First-principles data

Crystal & Symmetry & Functional & Remark & Result \\
\hline
Y4Se3STe2 & C2 & DFT-PBEsol & - & conventional cell volume 608.5 Å³; number of formula units Z 2 \\
RbNa2Np3S8 & Cm & r2SCAN+rVV10 & - & cell volume (Z = 2) 796.9 Å³ \\
C16N8H48BrCl3 & P1 & DFT-PBEsol & doubtful: the cell isn't fully relaxed & unit cell volume 658.6 Å³; number of formula units Z 1 \\
Sc2MgHf & P-6m2 & DFT-r2SCAN & - & conventional cell volume (Z = 1) 95.68 Å³ \\
SiSn & Pmma & DFT-r2SCAN & - & cell volume (4 atoms) 107.8 Å³; volume per atom 26.95 Å³ \\
4H-germanium & - & optB88-vdW & - & unit cell volume 193.8 Å³; number of atoms in the cell 8; volume per atom 24.22 Å³ \\
ZnMoF6 & R-3 & BEEF-vdW & - & cell volume (hexagonal axes, Z = 3) 339.1 Å³ \\
CsKNa2Se2 & P4mm & PET-OMat-S (machine-learned potential) & - & cell volume V 195.7 Å³; number of atoms in the cell 6 \\